## triclinic C6H16FeN2O6P2 [P-1], 57Fe Mössbauer resonance
r2SCAN+rVV10 results
isomer shift against α-iron (Fe): -0.26 mm/s
quadrupole splitting (Fe): -0.57 mm/s
field gradient Vzz (Fe): -3.26 ×10²¹ V/m²
field gradient's asymmetry (Fe): 0.60

## SrSO4 [Pnma]
r²SCAN results
r2SCAN gap without the coupling: 6.59 eV

## monoclinic AgMgInS3 [Cm]
GGA-PBEsol results
lowest optical phonon at the zone centre (negative if imaginary): 39.19 cm⁻¹

## CsMgNpTe3 [Cmcm]
r2SCAN+rVV10 shifted to the HSE06 gap results
refractive index at long wavelengths: 2.41
electronic permittivity: 5.82
refractive index at 589 nm: 2.81
birefringence at long wavelengths: 0.261
birefringence at 589 nm: 0.892
onset of direct absorption at 1 per μm: 1.91 eV

## tetragonal K3ReH8 [I-42m]
HSE results
computed least direct gap: 3.66 eV
computed band gap with spin-orbit coupling: 3.57 eV
computed least direct gap with spin-orbit coupling: 3.66 eV

## monoclinic ordered Mg0.25Zn0.75S0.5Se0.25Te0.25 [Pm]
PET-OMat-S (machine-learned potential) results
bulk modulus: 53 GPa

## tetragonal Nd2O2Te [I4/mmm]
HSE results
remark: 4f levels left out
computed band gap: 2.26 eV

## orthorhombic ZnCo3F8 [C222]
r2SCAN+U shifted to the HSE06 gap results
onset of direct absorption at 1 per μm: 5.14 eV
computed onset above band gap: 0.24 eV
onset of direct absorption at 10 per μm: 7.14 eV
direct absorption at 589 nm: 0.00 per μm
efficiency of an ideal solar cell 0.5 μm thick by direct absorption: 0.0 %

## tetragonal Sr2CaPd4Sn3 [P-4m2]
r²SCAN results
quadrupole coupling size (Ca): 3.38 MHz
highest NQR line (Ca): 0.725 MHz

## Pt2S3Se [Pm]
rVV10 results
volume: 19.8 Å³/atom

## tetragonal In2Se2S [I4_1md], point defect S(In), in the growth limit that most favours this defect
r2SCAN+rVV10 with HSE06 band edges results
remark: From another starting structure this defect rearranged the whole cell, so a lower form exists, its energies are upper limits, and its levels may be wrong
formation energy with Fermi level in mid gap: 1.62 eV

## triclinic K2MnInCl6 [P-1]
r2SCAN+U+rVV10 results
mean Bader charge (K): 0.88 e
mean Bader charge (Mn): 1.44 e
mean Bader charge (In): 1.27 e
mean Bader charge (Cl): -0.74 e